DFT results

wurtzite GaN (P6_3mc), oxygen-germanium pair (O(N)–Ge(Ga)); r2SCAN; (+2/0) defect level above the top of the valence band 2.02 eV